Calculated properties

Compound  Space group  Theory  Result
GdY3Ni4  Pm  DFT (r2SCAN)  product of resistivity and electron mean free path along the least favourable axis 24.8 ×10⁻¹⁶ Ω m²; spin polarisation of the current 1 %
ScPt3  P63/mmc  DFT (r2SCAN)  product of resistivity and electron mean free path along the least favourable axis 14.0 ×10⁻¹⁶ Ω m²
Ca3IrAg2  Cmmm  DFT (r2SCAN)  product of resistivity and electron mean free path along the least favourable axis 22.3 ×10⁻¹⁶ Ω m²
Ba2Te3  I41/amd  r2SCAN+rVV10  product of resistivity and electron mean free path along the least favourable axis 198 ×10⁻¹⁶ Ω m²
YbIrGe  Pnma  DFT (r2SCAN)  product of resistivity and electron mean free path along the least favourable axis 38.1 ×10⁻¹⁶ Ω m²
UCo3  R-3m  DFT (r2SCAN)  product of resistivity and electron mean free path along the least favourable axis 20.9 ×10⁻¹⁶ Ω m²; spin polarisation of the current 57 %
1T-VSe2  P-3m1  r2SCAN+rVV10  product of resistivity and electron mean free path along the least favourable axis 282 ×10⁻¹⁶ Ω m²; spin polarisation of the current -57 %
ZrFe4B  P6/mmm  DFT (r2SCAN)  product of resistivity and electron mean free path along the least favourable axis 14.5 ×10⁻¹⁶ Ω m²; spin polarisation of the current 33 %
HfCoSi  P4/nmm  DFT (r2SCAN)  product of resistivity and electron mean free path along the least favourable axis 17.4 ×10⁻¹⁶ Ω m²
Y3Cu7Al2  R-3m  DFT (r2SCAN)  product of resistivity and electron mean free path along the least favourable axis 17.0 ×10⁻¹⁶ Ω m²
Hf2ZrNiPd3As4  Pm  DFT (r2SCAN)  product of resistivity and electron mean free path along the least favourable axis 313 ×10⁻¹⁶ Ω m²
NbV5Mo2  I4/mmm  DFT (r2SCAN)  product of resistivity and electron mean free path along the least favourable axis 5.89 ×10⁻¹⁶ Ω m²; spin polarisation of the current 4 %
Pd8AuAl2  Immm  DFT (r2SCAN)  product of resistivity and electron mean free path along the least favourable axis 17.4 ×10⁻¹⁶ Ω m²
Ti5Al11  P4mm  DFT (r2SCAN)  product of resistivity and electron mean free path along the least favourable axis 69.2 ×10⁻¹⁶ Ω m²
Sr2RuGa2  C2/m  DFT (r2SCAN)  product of resistivity and electron mean free path along the least favourable axis 63.4 ×10⁻¹⁶ Ω m²
Sc3TiTa3N8  R-3m  DFT (r2SCAN)  product of resistivity and electron mean free path along the least favourable axis 21.2 ×10⁻¹⁶ Ω m²
Ti5Fe3  P4/mmm  DFT (r2SCAN)  product of resistivity and electron mean free path along the least favourable axis 28.9 ×10⁻¹⁶ Ω m²; spin polarisation of the current 0.0 %
Rh5Ir  Cmmm  DFT (r2SCAN)  product of resistivity and electron mean free path along the least favourable axis 4.73 ×10⁻¹⁶ Ω m²
Ba4Ir  I41/amd  DFT (r2SCAN)  product of resistivity and electron mean free path along the least favourable axis 42.8 ×10⁻¹⁶ Ω m²; spin polarisation of the current -4 %
Mg8NiIn2  Immm  DFT (r2SCAN)  product of resistivity and electron mean free path along the least favourable axis 15.3 ×10⁻¹⁶ Ω m²
Ta2FeB2  Cmmm  DFT (r2SCAN)  product of resistivity and electron mean free path along the least favourable axis 40.4 ×10⁻¹⁶ Ω m²
Mg3Pt4In4  Immm  DFT (r2SCAN)  product of resistivity and electron mean free path along the least favourable axis 19.8 ×10⁻¹⁶ Ω m²
ScRuAuZn  Pmmm  DFT (r2SCAN)  product of resistivity and electron mean free path along the least favourable axis 31.6 ×10⁻¹⁶ Ω m²
Mg3Ga9Al2  Immm  DFT (r2SCAN)  product of resistivity and electron mean free path along the least favourable axis 14.8 ×10⁻¹⁶ Ω m²